Calculated properties

Q: What does HSE give for pyrochlore Lu2V2O7?
A: The total spin moment per formula unit is 2.00 μB.

Q: What does r2SCAN+rVV10 give for Ge1 Nb1 Te4 Ti1 (Cm)?
A: The total spin moment per formula unit is 0.00 μB.

Task: estimate the GGA-PBE result for Ni2 Sc1 Y1 (Fm-3m).
Answer: total spin moment per formula unit 0.00 μB

Task: estimate the r2SCAN+rVV10 result for Cd1 Ga1 S1 Sb1 (R3m).
Answer: total spin moment per formula unit 0.00 μB

Task: estimate the r2SCAN+U result for Ge1 Na2 O5 V1 (P4/nmm) (remark: the magnetic order is undecided).
Answer: total spin moment per formula unit 0.00 μB

Task: estimate the r²SCAN result for I5 Ni3 Te1 (P31m).
Answer: total spin moment per formula unit 0.00 μB

Q: What does r2SCAN+rVV10 give for Be1 La1 Ru1 Zn1 (Pmma)?
A: The total spin moment per formula unit is 0.00 μB.

Q: What does GGA-PBEsol give for Fe1 Ga1 Mn1 (I4mm)?
A: The total spin moment per formula unit is 0.29 μB.

Task: estimate the r²SCAN result for Al4 Co2 Ni1 (P4/mmm).
Answer: total spin moment per formula unit 0.00 μB

Q: What does r2SCAN+rVV10 give for F1 Ir4 Li5 (P2/m) (remark: the magnetic order is undecided)?
A: The total spin moment per formula unit is 0.00 μB.

Task: estimate the GGA-PBE result for WReS2Se2 (P3m1).
Answer: total spin moment per formula unit 0.15 μB

Q: What does GGA-PBE give for FeF4 (iron(IV) fluoride) (P-1)?
A: The total spin moment per formula unit is 1.33 μB.